hybrid DFT (HSE06) run on CuAlTeSe(010) surface (#9), outermost layer Cu, subsurface AlTeSe, from the bulk band edges finished: CBM depth below vacuum = 3.59 eV
r²SCAN's bands fitted to HSE06's (with spin-orbit coupling) run on Y₂CSe (#194), temperature: 600, bands: hse06, carriers: electrons, doping: 19 finished: electronic band gap used (HSE06 hybrid functional, spin-orbit effects included) = 0.43 eV